Q: What does r²SCAN+D3(BJ) give for BiAuCs$_2$ (space group Cmcm)?
A: The formation energy is -0.53 eV/atom.

Task: estimate the r²SCAN result for ZnYSi (space group P6$_3$/mmc).
Answer: Y 4d PDOS at E$_F$ (states/eV/Y atom) 0.86, Zn 3d PDOS at E$_F$ (states/eV/Zn atom) 0.016 and Si 3p PDOS at E$_F$ (states/eV/Si atom) 0.12

Q: What does r²SCAN+rVV10 give for C$_4$H$_{16}$N$_{10}$O$_6$S (space group P$\bar{1}$)?
A: The mean Bader basin volume V$_{Bader}$ of C is 4.4 Å³, the mean Bader basin volume V$_{Bader}$ of H is 2.3 Å³, the mean Bader basin volume V$_{Bader}$ of O is 17.5 Å³, the mean Bader basin volume V$_{Bader}$ of N is 15.2 Å³ and the mean Bader basin volume V$_{Bader}$ of S is 3.6 Å³.

Q: What does r²SCAN give for SnPd$_2$ (space group P6$_3$/mmc)?
A: The width of the hyperbolic frequency range is 0.25 eV and the average interband ε₂ between 800 and 2500 nm is 11.

Q: What does GGA-PBEsol give for LaTe (space group P$\bar{6}$m2) (wavelength: 633, thickness: 10)?
A: The smallest eigenvalue of the plasma frequency tensor is 2.76 eV, the principal plasma energy ratio ħω_p,mid/ħω_p,max is 0.92, the spectral width of the transparent region above the lowest plasmon frequency is 0.00 eV, the reflectance R at λ = 633 nm is 19 %, the localized surface plasmon resonance quality factor −ε$_1$/ε$_2$ at 633 nm is 0.00 and the L* is 57.

Task: estimate the PET-OMat-S (machine-learned potential) result for Mg substituting for Y in rock-salt YN (space group Fm-3m) (1 in 16).
Answer: substitutional energy 3.27 eV

Task: estimate the Boltzmann equation in r²SCAN+rVV10 result for Ga$_2$Cd$_4$HgSe$_8$ (space group I$\bar{4}$m2) (temperature: 300).
Answer: lattice thermal conductivity (κ$_{xx}$ + κ$_{yy}$ + κ$_{zz}$)/3 at 300 K (r2SCAN, BTE) 1.75 W/(m K), r2SCAN BTE phonon thermal conductivity κ$_{ph}$ in the direction of poorest heat conduction at 300 K 1.64 W/(m K), lattice thermal conductivity anisotropy ratio κ$_{max}$/κ$_{min}$ at 300 K (BTE, r2SCAN) 1.21, average relative linewidth ⟨Γ/ω⟩ at 300 K from the r2SCAN phonon Boltzmann equation 2.54 % and off-diagonal fraction κ$_{OD}$/κ$_L$ at 300 K (BTE, r2SCAN) 6.85 %

Q: What does r²SCAN give for NaLaS$_2$O$_8$ (space group P$\bar{1}$)?
A: The elastic constant C$_{44}$ is 26.9 GPa, the elastic constant C$_{55}$ is 27.3 GPa, the elastic constant C$_{66}$ is 27.5 GPa, the elastic constant C$_{14}$ is -2.3 GPa, the elastic constant C$_{15}$ is 5.3 GPa and the elastic constant C$_{16}$ is -0.8 GPa.

Task: estimate the DFT-LDA result for NiGe$_2$ (space group Fm$\bar{3}$m).
Answer: average volume per atom 14.9 Å³/atom

Q: What does r²SCAN-L give for Au$_3$CuBa$_2$P$_8$ (space group C2) (remark: doubtful: it includes the strain energy of another functional's geometry)?
A: The formation energy is -0.50 eV/atom.

Q: What does r²SCAN give for RuGdB$_2$ (space group Pnma)?
A: The elastic constant C$_{44}$ is 133 GPa, the elastic constant C$_{55}$ is 112 GPa and the elastic constant C$_{66}$ is 99.7 GPa.

Q: What does r²SCAN+rVV10 with HSE06 band edges give for a substitutional fluorine impurity at the tellurium site in Mg$_2$TeSe (space group P3m1) (remark: further charges may be stable)?
A: The (-1/+1) thermodynamic transition level above the valence band edge is 2.37 eV and the (-1/+1) thermodynamic transition level below the conduction band edge is 0.30 eV.